Task: estimate the r²SCAN result for LaPd3Pt2 intermetallic [P6_222].
Answer: cell volume V (Z = 3) 332.3 Å³

Task: estimate the LDA result for InAl3PSb3 [R3m].
Answer: volume of the unit cell (hexagonal axes) 667.0 Å³, number of atoms in the cell 24 and volume per atom 27.79 Å³

Task: estimate the r²SCAN result for CeCuTeS [P21/c].
Answer: cell volume V (Z = 4) 371.5 Å³

Q: What does r²SCAN give for cadmium mercury selenide (CdHg3Se4) [P-43m]?
A: The cell volume is 236.0 Å³ and the number of formula units Z is 1.

Task: estimate the rev-vdW-DF2 result for thallium strontium iodide (TlSrI3) [Cmcm].
Answer: unit cell volume (20 atoms) 847.6 Å³

Q: What does GGA-PBEsol give for Ba2TeS [P4/mmm]?
A: The unit-cell volume is 148.6 Å³ and the number of formula units Z is 1.

Q: What does r²SCAN give for zirconium tantalum carbide (ZrTaC) [P2_1/m]?
A: The unit cell volume is 91.96 Å³, the number of atoms in the cell is 6 and the volume per atom is 15.33 Å³.

Task: estimate the r²SCAN result for InGaN2 [I-42d].
Answer: unit cell volume 214.1 Å³ and number of atoms in the cell 16

Task: estimate the GGA-PBE result for sodium auride [Fm-3m].
Answer: unit cell volume (Z = 4) 221.0 Å³

Task: estimate the GGA-PBE result for platinum monogermanide [F-43m].
Answer: volume of the unit cell (8 atoms) 178.3 Å³

Q: What does r2SCAN+SOC give for SrCaPt3Zn [R3m]?
A: The conventional cell volume (hexagonal axes) is 342.7 Å³ and the number of formula units Z is 3.

Task: estimate the LDA result for GeSnS2Te2 [P3m1].
Answer: volume of the unit cell (6 atoms) 145.7 Å³